DFT results

| Formula | Space group | Theory | Result |
|---|---|---|---|
| Rb2NaAlCl6 | Fm-3m | PET-OMat-S+D3(BJ) (machine-learned potential) | volume of the conventional unit cell 1028 Å³; number of atoms in the cell 40 |
| Ga3 Ni1 Y1 | Cmmm, orthorhombic | PET-OMat-S (machine-learned potential) | volume of the conventional unit cell (20 atoms) 368.0 Å³ |
| CdCl2 | Pnnm | r2SCAN+rVV10 | volume of the conventional unit cell (Z = 2) 146.0 Å³ |
| BaSrAlGa3O8 | P3 | rMS-RPBEl | volume of the conventional unit cell (14 atoms) 208.0 Å³ |